{"formula": "Mg2SeTe", "sg": "I-42d", "xc": "GGA-PBEsol", "conventional cell volume [Å³]": 472.6, "number of formula units Z": 4, "volume per atom [Å³]": 29.54}
{"formula": "VZn3Pt5 intermetallic", "sg": "Imm2", "xc": "GGA-PBEsol", "conventional cell volume (18 atoms) [Å³]": 256.8}